Formula & Symmetry & Case & Theory & Remark & Result \\
\hline
Al2O3 & C2/m & La migration by the vacancy mechanism, θ-phase, on Al's site, paired with a vacancy of Al, charge -3 & r2SCAN & The r2SCAN search in the smaller supercell gave a path whose top lies 0.3 eV above this path's highest saddle in that same cell & migration energy along [0 1 0] 2.86 eV; E$_m$ in the (1 0 0) plane (upper bound) 3.47 eV; upper limit of the migration energy for three-dimensional diffusion 3.71 eV \\
(110)-oriented orthorhombic Ta$_3$MoSi$_2$ surface & Fmm2 & 8.7 Å thick film & HSE06 & - & work function 3.95 eV \\
monoclinic ScWN$_3$ & P2$_1$/m & N monovacancy, on the 2e position, fractional coordinates 0.78, 0.25, 0.76 & DD-RSH-CAM & further charges may be stable & (2+/3+) CTL above the VBM 1.87 eV; (2+/3+) CTL below the CBM 1.03 eV; (+/2+) CTL above the VBM 2.07 eV; (+/2+) CTL below the CBM 0.84 eV \\
orthorhombic La$_2$RhAu & Amm2 & - & HSE06 & - & average DOS within approximately ±0.2 eV of the Fermi level 0.520 states/eV per atom; ⟨v$_F$⟩ 5.174 10⁵ m/s \\
GeSe/WS$_2$ heterobilayer & - & - & HSE06 with r2SCAN's spin-orbit shift & - & calculated band gap of WS$_2$ 2.04 eV; calculated band gap of GeSe 1.82 eV \\
Eu3HgO & Pm-3m & - & r2SCAN & - & modulus of rigidity (G) 27.7 GPa; E 70 GPa \\
orthorhombic BaSrMgSbAs & Cmc2$_1$ & - & r2SCAN+rVV10 & - & conduction-band effective mass 0.46 m0 \\
orthorhombic CaYAlSi$_2$ & Pnma & - & r2SCAN & - & electrical resistivity at 300 K 29.1 μΩ cm \\
TiTaNi5Pt & Pmm2 & - & r2SCAN & - & mean atomic volume 12.4 Å³ per atom \\
tetragonal YScAgAu & P4mm & - & r2SCAN & - & elastic tensor component C$_{11}$ 125 GPa; elastic tensor component C$_{12}$ 68.7 GPa; elastic tensor component C$_{13}$ 74.8 GPa; elastic tensor component C$_{33}$ 131 GPa; elastic tensor component C$_{44}$ 35.9 GPa; elastic tensor component C$_{66}$ 40.9 GPa \\
tetragonal CuAl$_3$As$_2$Se$_2$ & P$\bar{4}$m2 & electron carriers & r2SCAN with spin–orbit coupling & - & Seebeck coefficient at 900 K and a carrier concentration of 1e+18 cm⁻³ -641 uV/K; Seebeck coefficient at 900 K and a carrier concentration of 1e+19 cm⁻³ -444 uV/K; Seebeck coefficient at 900 K and a carrier concentration of 1e+20 cm⁻³ -251 uV/K; Seebeck coefficient at 900 K and a carrier concentration of 1e+21 cm⁻³ -101 uV/K \\
tetragonal SrSc$_4$Al$_5$ & P4/mmm & - & r2SCAN & - & interband contribution to ε$_2$ at 0.5 eV 30; interband contribution to ε$_2$ at 0.75 eV 24; interband contribution to ε$_2$ at 1 eV 27; interband contribution to ε$_2$ at 1.25 eV 26; interband contribution to ε$_2$ at 1.5 eV 35; interband contribution to ε$_2$ at 2 eV 25 \\
Ti$_2$GaC MAX phase & - & - & MS2 & - & average DOS within approximately ±0.4 eV of the Fermi level 0.364 states/eV per atom \\
tetragonal BaLaZnRuO$_6$ & I$\bar{4}$ & - & r2SCAN & - & VB1–VB2 splitting in the spin channel of the VBM 0.01 eV \\
orthorhombic Ta$_2$VSn & Ama2 & - & r2SCAN & - & logarithmic derivative of the magnetic moment with respect to volume 4.32 \\
(001)-oriented tetragonal CeTeCl surface & P4/nmm & 8.1 Å thick film & HSE06 & - & magnetic moment per atom 0.33 μB per atom \\
Hf3Pd2PtAl3 & P-6 & - & r2SCAN & - & average interband dielectric loss factor ε″ over the 800–2500 nm band 31 \\
trigonal Na$_2$BaO$_2$ & P$\bar{3}$m1 & - & HSE06 & - & calculated band gap 4.28 eV \\
orthorhombic Ba$_3$Zn$_{11}$ & Immm & - & r2SCAN & - & perceptual lightness L* 82; redness (a*) 1; CIE b* 0.00; colour coordinate C* (CIELAB) 1 \\
YMn2Co2 & I4/mmm & +0.5% biaxial strain in the (110) plane & r2SCAN & doubtful & average DOS within approximately ±0.4 eV of the Fermi level 0.597 states/eV per atom; largest atomic spin magnetic moment 3.453 Bohr magnetons; strain energy 0.503 meV/atom; mean in-plane normal stress in the tension-positive convention 1.045 GPa \\
Pd2GeO6 & C2/m & sheet, 2 layers & r2SCAN+D3(BJ)-ATM & - & conduction-band effective mass 1.16 m0 \\
orthorhombic BaPt$_5$Ga$_2$ & Immm & - & r2SCAN & - & PDOS(E$_F$) of barium 5d orbitals per eV per atom of Ba 0.23; PDOS(E$_F$) of platinum 5d orbitals per eV per atom of Pt 0.24; PDOS(E$_F$) of gallium 4s orbitals per eV per atom of Ga 0.064; PDOS(E$_F$) of gallium 4p orbitals per eV per atom of Ga 0.23 \\
tetragonal BaMg$_2$PtZn & I4mm & - & r2SCAN & - & principal EFG component V$_{zz}$ at the Ba site 5.55 ×10²¹ V/m²; asymmetry parameter of the electric field gradient at Ba 0.00; abs(C$_Q$) for Ba 31.7 MHz; highest nuclear quadrupole resonance frequency of barium 15.8 MHz; principal EFG component V$_{zz}$ at the Mg site -1.07 ×10²¹ V/m²; asymmetry parameter of the electric field gradient at Mg 0.55 \\
orthorhombic Ca$_2$Cu$_5$Al$_5$ & Pmmm & - & r2SCAN & - & R(450 nm) 57 %; R(550 nm) 58 %; R(633 nm) 55 %; R(650 nm) 54 % \\